Computed values

With SevenNet-l3i5 (machine-learned potential), we obtain for SnHg3STe3 (P3m1) a volume of the unit cell of 287.9 Å³, a number of formula units Z of 1 and a volume per atom of 35.99 Å³.
With r2SCAN, we obtain for Heusler ScPd2Sn (Fm-3m) a volume of the unit cell of 279.7 Å³ and a number of atoms in the cell of 16.
Calculations on tetragonal CaOsO<sub>2</sub>Se (P4/mmm) with PBE yield a cell volume V of 83.80 Å³, a number of atoms in the cell of 5 and a volume per atom of 16.76 Å³.
Calculations on tetragonal Mn<sub>3</sub>Ru (P4/mmm) with r2SCAN yield a conventional cell volume of 55.52 Å³ and a number of atoms in the cell of 4.
With MACE-MPA-0 (machine-learned potential), we obtain for monoclinic HfTiO<sub>4</sub> (Pc) a conventional cell volume of 132.8 Å³ and a number of atoms in the cell of 12.
Calculations on SnSiO4 (P21) with PBE yield a cell volume V of 221.7 Å³ and a number of formula units Z of 2.
With r2SCAN, we obtain for orthorhombic TaRhPt<sub>2</sub> (Amm2) a conventional cell volume of 242.9 Å³ and a number of atoms in the cell of 16.
With SevenNet-0 (machine-learned potential), we obtain for Ca8Y (I4/mmm) a volume of the conventional unit cell (Z = 2) of 731.3 Å³.
With r2SCAN, we obtain for cubic Ni<sub>3</sub>Rh (Pm-3m) a unit-cell volume of 46.18 Å³, a number of atoms in the cell of 4 and a volume per atom of 11.55 Å³.
With PET-OMAD-S (machine-learned potential), we obtain for monoclinic Sc<sub>2</sub>HfIr<sub>3</sub> (P2/m) a conventional cell volume of 99.41 Å³ and a number of atoms in the cell of 6.
With PBEsol, we obtain for orthorhombic Co<sub>3</sub>Ga<sub>2</sub>B<sub>2</sub> (Cmmm) a unit cell volume (14 atoms) of 135.3 Å³.
Calculations on tetragonal Ba<sub>2</sub>CaWO<sub>6</sub> (I4/m) with MACE-MPA-0 (machine-learned potential) yield a volume of the unit cell (Z = 2) of 309.7 Å³.
Calculations on cubic MgNbRuNi (F-43m) with LDA yield a volume of the unit cell (Z = 4) of 226.4 Å³.
With PBEsol, we obtain for orthorhombic Cu<sub>3</sub>In<sub>2</sub>Sn (Amm2) a conventional cell volume (12 atoms) of 211.6 Å³.
With r2SCAN, we obtain for monoclinic VFe<sub>6</sub>Al<sub>5</sub> (P2/m) a cell volume of 145.8 Å³ and a number of atoms in the cell of 12.
Calculations on orthorhombic Si<sub>2</sub>(CN<sub>2</sub>)N<sub>2</sub> (Aea2) with PBE yield a volume of the conventional unit cell (Z = 4) of 379.4 Å³ and a volume per atom of 13.55 Å³.